Simulation summary

| formula | space group | system | functional | remark | result |
|---|---|---|---|---|---|
| I4/mmm Hf3Te2(001) on P42/mcm AgTaF6(001) | - | - | r2SCAN+rVV10 with HSE06 band edges | this method failed a lab check: a barrier's change between two metals on one substrate | n-type SBH 2.04 eV; p-type SBH 3.16 eV |
| tetragonal ordered CuIn<sub>0.5</sub>Ga<sub>0.5</sub>Se<sub>2</sub> | I-4 | at 300 K | DFT (r2SCAN) | - | frequency at which the normalised accumulated lattice thermal conductivity reaches 50% 26 cm-1; frequency at which the normalised accumulated lattice thermal conductivity reaches 90% 63 cm-1 |
| hexagonal La<sub>2</sub>Ru<sub>12</sub>Si<sub>7</sub> | P-6 | - | DFT (r2SCAN) | - | mean atomic volume 15.2 Å3/atom |
| monoclinic Hf<sub>4</sub>Mn<sub>3</sub>Rh | P2/m | - | DFT (r2SCAN) | - | partial DOS of Hf 5d states at E<sub>F</sub> per eV and Hf atom 0.73; partial DOS of Mn 3d states at E<sub>F</sub> per eV and Mn atom 0.56; partial DOS of Rh 4d states at E<sub>F</sub> per eV and Rh atom 0.46 |
| Mg2CdSnCl8 | P2/m | - | r2SCAN+rVV10 | - | electron effective mass along a direction 14° from [10−1] 0.74 m₀; electron effective mass along a direction 11° from [101] 1.1 m₀; electron effective mass along b 1.5 m₀ |
| La<sub>20</sub>Al<sub>20</sub>O<sub>60</sub> glass | - | tellurium substitutional on aluminum (TeAl), mean over sites | hybrid DFT (HSE06) | this method failed its lab check; a learned potential made the glass | effective correlation energy U_eff at q = +2 -1.24 eV; effective correlation energy U_eff at q = +1 2.61 eV |
| trigonal strontium metavanadate | P-31m | - | r2SCAN + SOC | - | intrinsic thermopower at 900 K -320 μV K⁻¹ |
| orthorhombic BaLaMg<sub>6</sub> | Amm2 | - | DFT (r2SCAN) | - | spectral width of the indefinite-permittivity range 0.00 eV; avg. Im ε<sub>inter</sub> for λ from 800 to 2500 nm 39 |
| orthorhombic TaNbMo | Imma | on the lattice of ZrNbMo | DFT (PBEsol) | - | λ<sub>ep</sub> 0.326; mean free path l<sub>e</sub> of conduction electrons at 300 K 8.343 nm |
| rhombohedral CH<sub>2</sub>CoO<sub>3</sub> | R-3 | - | r2SCAN+U+rVV10 | - | spin splitting between the valence band edges 0.02 eV; width of the fully spin-polarized energy window above the CBM 0.04 eV |
| Cl12 Cu3 Li4 Rb1 | Im-3 | - | DFT (r2SCAN) | - | formation energy from the elements -1.36 eV atom⁻¹ |
| cubic Sc<sub>3</sub>Sb | Pm-3n | - | PET-MAD-S 1.6 (machine-learned potential) | - | polycrystalline P-wave velocity 4.778 km/s; S-wave velocity of the polycrystalline material 2.617 km/s; Debye temperature Θ<sub>D</sub> from the average sound velocity 307.6 K |
| monoclinic MgLa<sub>2</sub>Y | C2/m | - | r2SCAN+SOC | - | density of electronic states g(E) within roughly 0.2 eV on either side of the Fermi level 1.182 states/eV per atom |
| monoclinic Na<sub>2</sub>BiInSe<sub>4</sub> | P2/m | - | SevenNet-0 (machine-learned potential) | - | minimum optical phonon frequency ω<sub>min</sub> at the Γ point (imaginary modes negative) 44.28 cm-1 |
| K4AgPu3O12 | C2/m | - | r2SCAN+U | - | E above hull 14 meV per atom; density 6.33 g/cm3 |
| monoclinic Ge(SO<sub>3</sub>)<sub>2</sub> | P2<sub>1</sub>/c | interstitial oxygen (O<sub>i</sub>), in the growth that favours it most | r2SCAN with HSE06 band edges | further charges may be stable | energy of formation for net charge 0 with the electron chemical potential at the VBM 0.11 eV; energy of formation for net charge -1 with the electron chemical potential at the VBM 6.17 eV; energy of formation for net charge -2 with the electron chemical potential at the VBM 10.52 eV |